Within r²SCAN, PrP5 [P21/m] (at 600 K) is found to have a cubic forces at classical thermal displacements percent of harmonic of 23, a four phonon percent of heat carrying phonons scattering of 8 and a tunnelling percent of conductivity of 5.

Lu3GaN [Pm-3m] was studied in GGA-PBEsol (remark: without LO-TO splitting), where its top optical phonon equals 482 cm⁻¹.

Within r²SCAN, LaY2TaO7 [Cmcm] (at 300 K) is found to have a frequency below which heat is carried in 100 nm grains (50%) of 82 cm-1 and a frequency below which heat is carried in 100 nm grains (90%) of 294 cm-1.

Cs2AuN3 [P4/mbm] was studied in HSE, where its calculated band gap equals 3.3 eV.

Sr2CuO2Cl [R-3m] (300 K) was studied in r²SCAN, where its cubic forces at classical thermal displacements percent of harmonic equals 21, its four phonon percent of heat carrying phonons scattering equals 13 and its tunnelling percent of conductivity equals 3.

Within r²SCAN+rVV10, La2H4Br [R-3m] is found to have a bulk modulus of 59 GPa.

Within a test of r²SCAN+U's magnetic order (no splitting calculated), LiCr2O4 [Fd-3m] (remark: not an altermagnet) is found to have a mean altermagnetic splitting in HSE06 of 0.000 eV.

NiAg2In4 [R-3m] was studied in HSE, where its calculated band gap equals 0.0 eV.

Interstitial Cu in amorphous GeO2 (mean over sites) was studied in HSE (remark: this method failed its lab check; a learned potential made the glass), where its transition level above valence band (+1/-1) equals 4.31 eV and its transition level below conduction band (+1/-1) equals 0.91 eV.

Within GGA-PBEsol, Ga7AlAs2Sb6 [R3m] is found to have a volume of 27 Å³ per atom.

cubic perovskite CsCdBr3 [Pm-3m] was studied in r²SCAN+rVV10, where its gap slope with pressure equals 40.5 meV/GPa, its calculated gap slope with log volume equals -1.30 eV, its calculated least direct gap slope with log volume equals -3.43 eV and its hydrostatic bulk modulus equals 32.0 GPa.

LaRuZn [P-62m] was studied in r²SCAN, where its states at the Fermi level per eV per atom of its element (La 5d) equals 0.64, its states at the Fermi level per eV per atom of its element (La 4f) equals 0.065, its states at the Fermi level per eV per atom of its element (Ru 4d) equals 0.64 and its states at the Fermi level per eV per atom of its element (Zn 3d) equals 0.015.

Within r²SCAN+rVV10, DyH2(110) grown on ScB12(110) is found to have a work of separation of 3.39 J/m², a shortest distance across of 1.28 Å and a contact potential of -2.08 eV.

Within PET-OMAD-S (machine-learned potential), GeSiCSn [Cc] (at a pressure of 5 GPa) (remark: without LO-TO splitting) is found to have a top optical phonon of 786 cm⁻¹.

Within r²SCAN, Sr2IrAu3Ge4 [P-4m2] is found to have a volume of 21 Å³ per atom.

Within r²SCAN, the (001) surface of ThSi [Cmcm] is found to have a work function of 2.9 eV.